First-principles data

| Crystal | Space group | Case | Method | Remark | Result |
|---|---|---|---|---|---|
| Fe2Si4O11 | P-1, no. 2 | element: O | r²SCAN+U | - | energy of a vacancy of O in a face 6.32 eV |
| CuTl2RbBr5 | I4cm, no. 108 | - | r²SCAN+U+rVV10 | - | band centre from the Fermi level (filled shells, Cu 3d) -2.94 eV; electrons per atom (filled shells, Br 4p) 5.5; band centre from the Fermi level (filled shells, Br 4p) -1.85 eV |
| Na2Er2O7B2 | P21/c, no. 14 | 300 K | DFT-r2SCAN | - | median free path (heat carriers) 17 nm; median speed (heat carriers) 2.6 km/s; median lifetime (heat carriers) 5.9 ps |
| K3VS4 (potassium tetrathiovanadate) | Pnma, no. 62 | 300 K | r²SCAN+rVV10 | - | lattice thermal conductivity within one 100 nm grain (a) 0.47 W/(m K); lattice thermal conductivity within one 100 nm grain (b) 0.49 W/(m K); lattice thermal conductivity within one 100 nm grain (c) 0.38 W/(m K) |
| Rh2PtAl | P4/mmm | - | DFT-r2SCAN | - | lowest optical phonon at the zone centre (negative if imaginary) 130.4 cm⁻¹; resistivity from phonons at 300 K (in the basal plane) 13.59 μΩ cm; resistivity from phonons at 300 K (along c) 11.04 μΩ cm; electron-phonon coupling constant λ 0.393; electrons' mean free path at 300 K 6.401 nm |
| CdI2Cl3 | P-1, no. 2 | - | G0W0@HSE06 | - | least direct gap by G0W0 from HSE06 3.25 eV; excess of the least direct gap over the band gap by G0W0 from HSE06 0.00 eV |
| β-TeO2 | Pbca | interstitial Te | DFT-HSE06 | further charges may be stable | transition level above valence band (+4/+2) 1.04 eV; transition level below conduction band (+4/+2) 2.25 eV; transition level above valence band (+2/0) 2.14 eV; transition level below conduction band (+2/0) 1.15 eV |
| Pt7La3B2 | R-3m, no. 166 | - | DFT-r2SCAN | - | resistivity times mean free path along worst axis 26.5 ×10⁻¹⁶ Ω m² |